- Ca<sub>3</sub>CuMnO<sub>5</sub> (space group #44): MS1 unit cell volume (Z = 2) 251.0 Å³
- La4PdPSe2 (space group P2/m): PET-OMAD-S (machine-learned potential) unit cell volume 217.7 Å³, number of formula units Z 1